{"compound": "calcite-type InBO3", "system": "-1% uniaxial strain along [1-100]", "method": "LDA", "CBM effective mass [m_e]": 0.47}
{"compound": "VP2", "space_group": "Cmcm", "method": "the learned potential PET-OMATPES, at its own relaxed structure and not DFT's", "mean atomic volume of the MLFF-optimized structure [Å³ per atom]": 14.35, "formation energy from a machine learning potential at its own optimized geometries [eV atom⁻¹]": -0.536, "MLIP energy above competing phases (MLIP-relaxed structures) [meV/atom]": 95}
{"compound": "Nd3Si2S8Br", "space_group": "C2/c", "method": "r2SCAN", "remark": "4f levels left out", "ΔE_hull [meV/atom]": 0.0, "ρ [g/cm3]": 4.15, "experimental value": "density 4.261 g/cm³ (single crystal, calculated from the X-ray cell)"}
{"compound": "Sr2Sb2O2S3", "space_group": "C2/m", "method": "PBEsol+D3", "min. optical phonon freq. at Γ (imag. as negative) [cm-1]": 69.00}
{"compound": "manganese palladium germanide (MnPd8Ge2)", "space_group": "Cm", "method": "r2SCAN", "mean atomic volume [Å³ per atom]": 15.3}
{"compound": "indium tantalum selenide (InTaSe2)", "space_group": "P-6m2", "method": "r2SCAN", "E_f [eV atom⁻¹]": -0.75}
{"compound": "Co(0001) deposited on antifluorite-type Li2O(110)", "method": "r²SCAN+rVV10", "interlayer distance at the interface [angstrom]": 2.21}
{"compound": "Bi3SBr7", "space_group": "P3m1", "method": "r²SCAN+rVV10", "S NQCC (absolute value) [MHz]": 3.96, "S NQR frequency ν_NQR (highest line) [MHz]": 1.98}
{"compound": "intermetallic Fe6Ni5Pt", "space_group": "Cmmm", "method": "r2SCAN", "net spin moment [μB/atom]": 1.76}
{"compound": "MnCo3Pt2Ni2", "space_group": "P-4m2", "method": "PBEsol", "E_f [eV atom⁻¹]": -0.08}
{"compound": "ScTa2Ru", "space_group": "Immm", "method": "r2SCAN", "interband contribution to ε_2 at 0.5 eV": 38, "interband contribution to ε_2 at 0.75 eV": 30, "interband contribution to ε_2 at 1 eV": 32, "interband contribution to ε_2 at 1.25 eV": 28, "interband contribution to ε_2 at 1.5 eV": 23, "interband contribution to ε_2 at 2 eV": 29}
{"compound": "dysprosium yttrium indium telluride (DyY2In3Te6)", "space_group": "C2/m", "method": "HSE06", "remark": "4f levels left out", "computed E_gap [eV]": 0.21}
{"compound": "CeKSiS4", "space_group": "P21", "system": "at 300 K", "method": "r²SCAN+rVV10", "a-axis κ_ph within one 100 nm crystallite [W/m·K]": 0.76, "single-grain lattice thermal conductivity κ_l (b axis, 100 nm grain) [W/m·K]": 0.93, "phonon thermal conductivity in the c direction inside one 100 nm grain [W/m·K]": 0.51}
{"compound": "rutile SnO2", "space_group": "P42/mnm", "system": "Br on O's site", "method": "r²SCAN with HSE06 band edges", "remark": "further charges may be stable", "E_CBM - E(+1/0) [eV]": 0.02}
{"compound": "Bi10Mo3O24", "space_group": "C2", "system": "interstitial H, in the growth that favours it most", "method": "r²SCAN with HSE06 band edges", "formation energy (E_F = E_g/2) [eV]": 0.02}
{"compound": "Ce4CBr2Cl3", "space_group": "C2/m", "method": "r²SCAN+U", "E_f [eV atom⁻¹]": -1.89}